r2SCAN+rVV10 predicts that BaMn2Sb2 in I4/mmm has a bulk modulus of 42 GPa.
r2SCAN+rVV10 predicts that AgCuSe2 in C2/m has a bulk modulus of 48 GPa.